Simulation summary

formula	space group	functional	Sn-site bond length averaged over the 6 nearest neighbours [Å]
CaSnF$_6$	C2/m, #12	PBEsol	1.976